First-principles data

| crystal | space group | method | remark | result |
|---|---|---|---|---|
| MgGe2O5 | Cmcm | DFT (PBEsol) | - | volume of the conventional unit cell 342.7 Å³; number of formula units Z 4 |
| WMoS2Se2 | P3m1, No. 156 | PBE+D3(BJ) | - | volume of the conventional unit cell (6 atoms) 110.8 Å³ |
| Ga4P3Sb | I-42m, No. 121 | r2SCAN meta-GGA | - | unit cell volume (16 atoms) 354.3 Å³ |
| Hf2Ge | I4/mcm, No. 140 | DFT-LDA | - | cell volume V 219.8 Å³; number of atoms in the cell 12 |
| La4GeZrO10 | Amm2 | DFT (PBEsol) | - | volume of the conventional unit cell 532.7 Å³; number of atoms in the cell 32 |
| Ti3AlC | Pm-3m | rev-vdW-DF2 | - | volume of the unit cell 72.09 Å³; number of formula units Z 1 |
| Zr4AuIn3 | P4/mmm, No. 123 | WC | - | unit cell volume (Z = 1) 166.2 Å³; volume per atom 20.78 Å³ |
| K3Au3As2 | R-3m, No. 166 | PET-OMat-S (machine-learned potential) | - | unit cell volume (hexagonal axes, Z = 3) 702.0 Å³ |
| Ag2CdGeSeTe3 | P1, No. 1 | DFT (PBEsol) | doubtful: a label or description may not fit the structure that was computed | volume of the unit cell (Z = 1) 238.1 Å³ |
| Sc2O2Te | P-3m1, No. 164 | r2SCAN meta-GGA | - | unit cell volume (5 atoms) 79.40 Å³; volume per atom 15.88 Å³ |
| Sr2ZrPbO6 | Pmm2 | DFT (PBE) | - | cell volume V 153.0 Å³; number of atoms in the cell 10 |
| RbKS3 | Cmc21 | r2SCAN meta-GGA | - | cell volume 575.3 Å³; number of formula units Z 4 |
| SrCaH4 | Pnma, No. 62 | r2SCAN meta-GGA | - | volume of the unit cell 319.4 Å³; number of formula units Z 4; volume per atom 13.31 Å³ |
| NiMnAl2O6 | P-1, No. 2 | r2SCAN+U | - | conventional cell volume (Z = 2) 179.4 Å³ |
| Li3InF6 | Fm-3m, No. 225 | MACE-MPA-0 (machine-learned potential) | - | unit cell volume (40 atoms) 545.7 Å³ |
| InGaN2 | P6_3mc, No. 186 | GFN1-xTB (tight binding) | - | conventional cell volume (8 atoms) 111.5 Å³ |